Computed values

Fe2Rh3Al (space group Cmmm) / DFT-r2SCAN / wavelength (dip in reflectance): 480 nm / reflectance (dip in reflectance): 53 %
LiSbSe2 (space group I41/amd) / r2SCAN+rVV10 / formation energy: -0.71 eV/atom
ordered In1.5Al0.5O3 (space group R-3) / DFT-r2SCAN / shear modulus: 78.4 GPa / Young's modulus: 206 GPa / Poisson ratio: 0.31 / density: 6.56 g/cm³ / hydrostatic bulk modulus: 181 GPa / universal anisotropy index: 0.43
BaAgInBi2 (space group I-4m2) / r2SCAN+rVV10 / electrons per atom (filled shells, In 5p): 2.0 / electrons per atom (filled shells, Bi 6s): 1.8 / band centre from the Fermi level (filled shells, Bi 6s): -11.11 eV / electrons per atom (filled shells, Bi 6p): 4.0 / band centre from the Fermi level (filled shells, Bi 6p): -2.68 eV
rhombohedral Sr3P2O8 (01-12) on cubic GaSb (110) / r2SCAN+rVV10 / work of separation: 0.388 J/m² / shortest distance across: 1.99 Å / interface dipole: -0.943 eV
ordered Al1.5In0.5SSe2 (space group P1) / DFT-PBEsol / bulk modulus: 30 GPa
cubic InAs (110) on tetragonal Ba2ZnN2 (110) / r2SCAN+rVV10 / work of separation: 0.74 J/m² / shortest distance across: 1.93 Å / interface dipole: 1.82 eV
CoAgCu2 (space group P2/m) / MACE-MPA-0 (machine-learned potential) / lowest optical phonon at the zone centre (negative if imaginary): 74.44 cm⁻¹
W2CrFe3 (space group R-3m) / DFT-r2SCAN / theoretical band gap with spin-orbit coupling: 0.00 eV
LuAgF4 (space group P4/mmm) / DFT-HSE06 / theoretical smallest direct gap: 4.657 eV / median energy of the optical transitions: 14.49 eV
amorphous Ga2O3, interstitial Ti, mean over sites / DFT-HSE06 (remark: this method failed its lab check; a learned potential made the glass) / effective correlation energy U (charge +2): -0.16 eV
MgZn2Cl6 (space group C2/c) / r2SCAN+rVV10 / density: 2.99 g/cm³ / energy above competing phases: 24 meV/atom / cohesive energy: 3.12 eV/atom
MnTcCl6 (space group C2) / r2SCAN+U+rVV10 / hole density of states mass: 16 m_e / effective density of valence states at 300 K: 1.7e+21 per cm³ / distance to the next valence band of its spin: 0.01 eV
La2CuZn3Ga4 (space group P-4m2) / DFT-r2SCAN / interband ε2 (0.5 eV): 49 / interband ε2 (0.75 eV): 35 / interband ε2 (1 eV): 27 / interband ε2 (1.25 eV): 20 / interband ε2 (1.5 eV): 24 / interband ε2 (2 eV): 22
C16H12ClFN2 (space group P-1) / DFT-HSE06 / theoretical least direct gap: 2.66 eV / theoretical band gap with spin-orbit coupling: 2.66 eV
Rb2CrCl3F (space group Immm) / r2SCAN+U+rVV10 / mean Bader charge (Rb): 0.85 e / mean Bader charge (Cr): 1.51 e / mean Bader charge (Cl): -0.81 e / mean Bader charge (F): -0.81 e